Calculated properties

GGA-PBEsol predicts that a tin dopant on a germanium site (site 1 of 2) in IrPd$_3$Ge$_2$Si$_2$ (space group Pm, No. 6) (on 1 of 8 sublattice sites) has a substitution energy of 0.35 eV.